Simulation summary

## InWO4Cl (C2/m)
r2SCAN shifted to the HSE06 gap results
zero-frequency electronic refractive index: 1.79
high-frequency dielectric constant: 3.20
589 nm refractive index: 1.82
birefringence Δn at long wavelengths: 0.030
birefringence Δn at 589 nm: 0.032
constringence: 37

## tetragonal Sc₈BiS₄ (I4/m)
r2SCAN meta-GGA results
ρλ figure of merit along the worst transport axis: 55.8 ×10⁻¹⁶ Ω m²

## α-quartz SiO₂, pair made of a substitutional S impurity at the O site and a substitutional Zr impurity at the Si site
HSE06 hybrid DFT results
remark: S_O–Zr_Si(+3) may not be converged; the host may rearrange around S_O–Zr_Si(+2)
E(+3/+2) - E_VBM: 0.48 eV
E_CBM - E(+3/+2): 7.30 eV

## monoclinic ScAgBaTe₃ (P2₁/m)
r2SCAN+rVV10 results
hull distance: 0.0 meV atom⁻¹
E_coh: 4.22 eV/atom
volumetric mass density: 6.01 g/cm^3
E_form (SOC): -1.358 eV/atom

## hexagonal CaMg₂S₃O₁₂ (P6₃/m), hole transport
r2SCAN+SOC results
remark: The holes are so heavy that they may hop rather than move in bands, which the calculation assumes
Seebeck coefficient (1e+18 cm⁻³ doping, 600 K): 878 μV K⁻¹
Seebeck coefficient (1e+19 cm⁻³ doping, 600 K): 679 μV K⁻¹
Seebeck coefficient (1e+20 cm⁻³ doping, 600 K): 481 μV K⁻¹
Seebeck coefficient (1e+21 cm⁻³ doping, 600 K): 283 μV K⁻¹

## monoclinic Mn₄O₇F (Pc)
r2SCAN+U results
saturation magnetisation μ_0M_s: 1.31 T
P(E_F): 100 %

## orthorhombic MgTe (Cmcm)
HSE06 hybrid DFT results
computed E_gap: 3.19 eV
lab value: MgTe (phase not stated): band gap 3.49 eV

## orthorhombic V₂NpPoO₈ (Imm2)
r2SCAN meta-GGA results
E_coh: 5.67 eV/atom
volumetric mass density: 6.64 g/cm^3
E_form (SOC): -2.397 eV/atom

## ordered Hf₀.₅Zr₀.₅O₂ (P4̄m2), Zr monovacancy, under the most favorable growth conditions for the defect
r2SCAN with HSE06 band edges results
E_form at the VBM (q = +1): 4.05 eV
E_form at the VBM (q = -1): 7.52 eV
E_form at the VBM (q = -3): 11.67 eV
E_form at the VBM (q = -4): 12.94 eV

## hexagonal In₃Sr (P6₃/mmc), interstitial In (Inᵢ) diffusion, path: the easiest that leads in all three directions
r2SCAN on a learned potential's paths results
activation energy for migration in all three dimensions: 0.11 eV

## hexagonal Al₅Ni₂ (P6₃/mmc)
r2SCAN meta-GGA results
mean atomic volume: 13.9 Å³ per atom

## Sr₃V₀.₅Mn₁.₅O₇ (I4/mmm), statistically disordered mixed crystal
HSE06 hybrid DFT results
computed E_gap: 1.76 eV

## cubic ordered Cd₀.₇₅Zn₀.₂₅Te (P4̄3m), (1 0 0) surface plane, top layer half a plane of Cd, then 2 Te
r2SCAN+rVV10 results
change in distance of the outermost Cd atoms from the slab midplane on relaxation: -1.48 angstrom

## orthorhombic Al₅Ag₅SrBa (Amm2)
r2SCAN meta-GGA results
bare Drude plasma energy: 3.04 eV
smallest principal value of unscreened ħω_p: 2.96 eV
energy of the lowest plasmon mode: 10.64 eV
localised surface plasmon Q factor (−ε_1/ε_2) for 633 nm light: 0.10
solar absorptance at zero transmittance: 41 %
luminous transmittance T_lum for a 10 nm thin film: 21 %

## rhombohedral Sb₃Se₄ (R3̄m), (0001) surface plane, top layer Se, then Sb
r2SCAN+rVV10 results
cleavage energy: 20.2 meV/Å²
average surface stress (f_xx + f_yy)/2 (positive in tension): 0.3 N/m

## amorphous HfO₂, substitutional S impurity at the O site, averaged over sites
HSE06 hybrid DFT results
remark: this method missed its lab check; a learned potential made the glass
E_vert(-1→0) referenced to the valence band maximum: 3.75 eV
vertical CTL (-1 → 0) depth from the CBM: 1.91 eV